When a (11-20)-oriented surface of FrLuSe2 (No. 166) (4.1 Å thin film) is calculated with mBEEF (remark: doubtful: it includes the strain energy of another functional's geometry), the surface formation energy is 0.22 J/m².
When Sr10Si6F (No. 121) is calculated with DFT-r2SCAN, the bulk modulus B is 36.7 GPa.
When Gd2SiO4(CO3) (No. 2) is calculated with DFT-r2SCAN, the elastic tensor component C45 is 14.3 GPa, the elastic tensor component C46 is 3.6 GPa and the elastic tensor component C56 is 2.2 GPa.
When Ra2AcNbO6 (C2/m) is calculated with DFT-r2SCAN, the volume is 17.4 A^3/atom.
We ran DFT-r2SCAN on SrMg2Ag9 (No. 166) and found that its ε′(633 nm) is -17 and its ε″(633 nm) is 5.1.
When Ag2MgSiTe4 (No. 82) (temperature: 600, carriers: electrons, doping: 19) is calculated with AMSET, without screening, in r2SCAN with spin-orbit coupling, the n-type carrier mobility at 600 K computed with AMSET is 64 cm²/Vs and the n-type Seebeck coefficient S (10¹⁹ cm⁻³, 600 K, AMSET) is -300 uV/K.
We ran DFT-r2SCAN on a (1 0 3)-oriented surface of ordered Mg0.5Cd0.25Zn0.25Se (No. 121) and found that its surface formation energy is 0.59 J/m².
When Na2Tm2B2TeO10 (No. 14) is calculated with DFT-r2SCAN, the number of 5p electrons per tellurium atom in filled states is 1.3, the occupied Te 5p band centre relative to the VBM is -5.46 eV, the number of 2p electrons per oxygen atom in filled states is 5.0 and the occupied O 2p band centre relative to the VBM is -2.30 eV.
When Pd3S (Cmcm) (+1.5% uniaxial strain along [100]) is calculated with HISS, the volume is 15.6 A^3/atom.
When CoTaS4 (No. 31) is calculated with r2SCAN+rVV10 shifted to the HSE06 gap, the na(589 nm) is 4.67, the n (E ∥ b, λ = 589 nm) is 4.29 and the n (E ∥ c, λ = 589 nm) is 3.05.
We ran DFT-HSE06 on Sc3ZnO (No. 221) and found that its bulk modulus is 107 GPa.
When a (3 0 1)-oriented surface of orthorhombic yttrium chromite is calculated with r2SCAN+U (remark: may be polar), the surface formation energy is 1.90 J/m².
When Rb3InOS2 (No. 12) is calculated with r2SCAN+rVV10, the effective electron mass at 17° to the [101] direction is 0.33 m₀, the electron effective mass along the b axis is 0.34 m₀ and the effective electron mass at 6° to the [10−1] direction is 0.46 m₀.
When Ce2InS5 (No. 55) is calculated with DFT-r2SCAN, the largest sphere-integrated spin magnetic moment is 0.57 Bohr magnetons, the avg. spin splitting (VBM − 1 eV to VBM) is 0.007 eV, the average spin splitting within 1 eV above the conduction band minimum is 0.004 eV, the maximum spin polarisation of the current is 8 % and the energy difference E_non-AM − EAM between the most stable non-altermagnetic and altermagnetic orders is 0.1 meV per magnetic atom.
When LaRh2Ge (No. 63) is calculated with DFT-r2SCAN, the number of 5d electrons per lanthanum atom in filled states is 2.0, the EF-referenced center of mass of the occupied La 5d partial DOS is -2.50 eV, the number of 4f electrons per lanthanum atom in filled states is 0.2, the EF-referenced center of mass of the occupied La 4f partial DOS is -1.81 eV, the number of 4d electrons per rhodium atom in filled states is 8.4 and the EF-referenced center of mass of the occupied Rh 4d partial DOS is -2.47 eV.
When antiperovskite Fe3SnN (No. 221) is calculated with DFT-r2SCAN, the enthalpy of formation is 0.08 eV atom⁻¹.
We ran r2SCAN+rVV10 on Immm Na2PtO2(011) on 4H SiC(10-10) and found that its interfacial work of separation is 1.86 J/m², its minimum atom–atom distance between film and substrate is 1.70 Å and its interfacial dipole shift is -2.48 eV.
We ran DFT-r2SCAN on the (331) surface of TaRhSn (F-43m) (ending in Ta over Rh, from the bulk band edges) and found that its surface EA is 3.39 eV.
We ran r2SCAN+U on inverse spinel nickel manganite (No. 91) and found that its bulk modulus is 179 GPa. Measurements on NiMn2O4 (Fd-3m) find a bulk modulus of 206 GPa.
We ran DFT-r2SCAN on BaHfN2O8 (No. 12) and found that its mass density is 5.023 g/cc, its mean nearest-neighbour distance is 1.529 Å, its lattice parameter a is 7.958 Å, its lattice constant b is 4.995 Å, its c is 7.881 Å and its β (conventional cell) is 95.29 deg.
We ran DFT-r2SCAN on HfTi5Pd6 (No. 65) and found that its total magnetic moment per atom is 0.03 Bohr magnetons per atom.
When La2PtSe (No. 166) is calculated with r2SCAN+rVV10, the shear modulus is 26.0 GPa, the elastic modulus (E) is 69.5 GPa, the negative ratio of transverse to axial strain is 0.34, the mass density is 8.12 g/cc, the bulk modulus B is 71.3 GPa and the universal anisotropy factor AU is 0.36.
When Tl4GaBr5 (No. 139) is calculated with r2SCAN+rVV10, the number of 4p electrons per bromine atom in filled states is 5.3 and the occupied Br 4p band centre relative to the VBM is -2.32 eV.
When Mg2Ir6B (No. 225) is calculated with DFT-r2SCAN, the absorptive part of the interband relative permittivity at 0.5 eV is 130, the absorptive part of the interband relative permittivity at 0.75 eV is 79, the absorptive part of the interband relative permittivity at 1 eV is 49, the absorptive part of the interband relative permittivity at 1.25 eV is 33, the absorptive part of the interband relative permittivity at 1.5 eV is 20 and the absorptive part of the interband relative permittivity at 2 eV is 24.
We ran r2SCAN + spin-orbit coupling on La2MnAgC (No. 123) and found that its MAE/V is 0.24 MJ/m³ and its magnetocrystalline energy is 0.17 meV per magnetic atom.
We ran r2SCAN+rVV10 with HSE06 band edges on a substitutional Mn impurity at the Mg site (MnMg) in magnesium chloride diammoniate (No. 12) (host decomposition products as atomic reservoirs) (remark: The perfect crystal gains by a distortion that a defect or a carrier set off in another calculation, so it is probably unstable at 0 K, and these numbers are for the undistorted form) and found that its defect formation energy at the valence band maximum (q = +2) is -2.09 eV, its defect formation energy at the valence band maximum (q = +1) is -1.92 eV and its defect formation energy at the valence band maximum (q = -1) is 6.67 eV.
When Ni2PdPt3 (No. 123) is calculated with DFT-r2SCAN, the N(EF) including spin-orbit coupling is 0.86 per eV per atom.
When a (0 1 1)-oriented surface of monazite-type yttrium orthophosphate (terminated by O over O and YP, from the bulk band edges) is calculated with DFT-r2SCAN, the surface EA is 1.32 eV.
We ran DFT-r2SCAN on Pd5ZnSi (No. 123) and found that its plasma frequency is 5.63 eV, its square root of the mean-square Fermi velocity is 7.17 ×10⁵ m/s, its product of resistivity and mean free path is 11.8 ×10⁻¹⁶ Ω m², its min. plasma freq. is 5.38 eV, its largest principal plasma frequency is 6.09 eV and its resistivity–mean free path product along the best axis is 9.31 ×10⁻¹⁶ Ω m².
When Y6SbAs2P3 (No. 12) is calculated with DFT-r2SCAN, the absorptive part of the interband relative permittivity at 0.5 eV is 3.1, the absorptive part of the interband relative permittivity at 0.75 eV is 1.7, the absorptive part of the interband relative permittivity at 1 eV is 7.3, the absorptive part of the interband relative permittivity at 1.25 eV is 11, the absorptive part of the interband relative permittivity at 1.5 eV is 12 and the absorptive part of the interband relative permittivity at 2 eV is 9.8.
We ran DFT-r2SCAN on CaNiAl3 (No. 62) and found that its Ni quadrupolar coupling constant CQ (absolute value) is 8.13 MHz and its frequency of the uppermost Ni NQR line is 4.66 MHz.
We ran DFT-r2SCAN on Y11Ru4In9 (Cmmm) and found that its mean atoms-in-molecules (AIM) charge on Y is 1.50 e, its mean atoms-in-molecules (AIM) charge on Ru is -1.71 e and its mean atoms-in-molecules (AIM) charge on In is -1.07 e.